Computed values

Crystal & Symmetry & System & Method & Four-phonon contribution to the total scattering rate of heat-carrying phonons at 600 K (BTE, r2SCAN+U) [%] & Phonon mean free path at 50% cumulative lattice thermal conductivity at 600 K (BTE, r2SCAN+U) [nm] \\
\hline
aluminum chromium oxide (AlCrO3) & #161 & temperature: 600 & r²SCAN+U & 5.2 & 27.8 \\